Calculated properties

## CsSrRuCl6 (#149)
HSE06 results
theoretical least direct gap: 2.25 eV

## MnCrTa2N2 (P4mm), double counting: following, bands: pbesol, kelvin: 600
PBEsol+DMFT at 600 K results
magnetic ions' share of the states at the poorer edge of the gap by DMFT, taken as 0 if there is no gap or a wide band sets it: 0.00 %